Within SevenNet-0 (machine-learned potential), TiWGe<sub>2</sub>Si<sub>2</sub> (F222) is found to have a unit cell volume (Z = 4) of 354.2 Å³ and a volume per atom of 14.76 Å³.
Cs<sub>2</sub>Ga<sub>2</sub>Te<sub>3</sub>S (P1) was studied in DFT-PBE, where its unit cell volume equals 332.0 Å³, its number of formula units Z equals 1 and its volume per atom equals 41.50 Å³.
InNb<sub>6</sub>O<sub>5</sub>(BO<sub>3</sub>)<sub>2</sub> (P-3m1) was studied in DFT (r2SCAN), where its unit cell volume equals 270.6 Å³ and its number of formula units Z equals 1.
LiLaSe2 (R-3m) was studied in DFT-PBEsol, where its unit cell volume (hexagonal axes) equals 299.0 Å³, its number of atoms in the cell equals 12 and its volume per atom equals 24.91 Å³.
Sr<sub>2</sub>GdRuO<sub>6</sub> (strontium gadolinium ruthenium oxide) (I4/m) was studied in DFT (r2SCAN), where its unit cell volume equals 278.8 Å³ and its number of formula units Z equals 2.
GaTi<sub>4</sub>Se<sub>4</sub>S<sub>4</sub> (F-43m) was studied in DFT (r2SCAN), where its unit cell volume equals 1113 Å³, its number of atoms in the cell equals 52 and its volume per atom equals 21.40 Å³.
Within MS2, zincblende SiGe is found to have a unit cell volume of 171.1 Å³, a number of formula units Z of 4 and a volume per atom of 21.39 Å³.
NdAlBi<sub>2</sub> intermetallic (P2<sub>1</sub>/m) was studied in r2SCAN+rVV10, where its unit cell volume equals 2390 Å³ and its number of atoms in the cell equals 80.
Within DFT-PBEsol, ScTaC2 (R-3m) is found to have a unit cell volume (hexagonal axes, 12 atoms) of 137.2 Å³.
Within DFT (r2SCAN), AgCuIn<sub>2</sub>Se<sub>4</sub> (silver copper indium selenide) (I-42m) is found to have a unit cell volume of 419.3 Å³ and a number of atoms in the cell of 16.
Within rev-vdW-DF2, Li<sub>13</sub>Cu<sub>4</sub>Cl<sub>9</sub> (lithium copper chloride) (Cmmm) is found to have a unit cell volume (52 atoms) of 835.1 Å³.
ZrHfN<sub>2</sub> (zirconium hafnium nitride) (P4/mmm) was studied in PET-MAD-S 1.6 (machine-learned potential), where its unit cell volume equals 47.57 Å³ and its number of formula units Z equals 1.
Ti2BN (Cmcm) was studied in DFT-PBEsol, where its unit cell volume equals 158.5 Å³ and its number of atoms in the cell equals 16.
In<sub>5</sub>Ga<sub>3</sub>Se<sub>5</sub>S<sub>3</sub> (Pm) was studied in r2SCAN+D3(BJ), where its unit cell volume equals 424.0 Å³ and its number of atoms in the cell equals 16.
Within SevenNet-l3i5 (machine-learned potential), Zn2LaAs2 (P-3m1) is found to have a unit cell volume of 112.7 Å³ and a number of formula units Z of 1.
Within DFT (r2SCAN), Tm<sub>6</sub>Ni<sub>13</sub>Zn<sub>3</sub> intermetallic (R-3m) is found to have a unit cell volume (hexagonal axes) of 1034 Å³ and a number of formula units Z of 3.
Ca<sub>2</sub>PdIn intermetallic (P4/mmm) was studied in PET-OMat-S (machine-learned potential) (remark: doubtful: it relaxed to a cell whose proportions differ from the given one's by over 8%), where its unit cell volume equals 101.2 Å³ and its number of atoms in the cell equals 4.
Within r2SCAN+rVV10, NaMgAl13Te20 (P1) is found to have a unit cell volume (Z = 1) of 1111 Å³ and a volume per atom of 31.73 Å³.
Within DFT (r2SCAN), Mg<sub>3</sub>Cd<sub>2</sub>ZnS<sub>6</sub> (magnesium cadmium zinc sulfide) (P-4m2) is found to have a unit cell volume (12 atoms) of 275.9 Å³.
GdYGa<sub>18</sub>B<sub>4</sub>N<sub>24</sub> (P1) was studied in DFT (r2SCAN), where its unit cell volume equals 516.0 Å³ and its number of atoms in the cell equals 48.
BaMgBiH (barium magnesium bismuth hydride) (P3m1) was studied in DFT-PBEsol, where its unit cell volume equals 102.3 Å³ and its number of formula units Z equals 1.
Within DFT-PBEsol, Cu<sub>4</sub>CdCaSn<sub>2</sub>S<sub>8</sub> (P-42m) is found to have a unit cell volume of 339.2 Å³ and a number of atoms in the cell of 16.
Mo<sub>4</sub>TcGeB<sub>2</sub> (I4/mcm) was studied in DFT (r2SCAN), where its unit cell volume (32 atoms) equals 405.4 Å³.
Within PET-OMat-S (machine-learned potential), RhPd<sub>8</sub> intermetallic (I4/mmm) is found to have a unit cell volume (Z = 2) of 273.4 Å³ and a volume per atom of 15.19 Å³.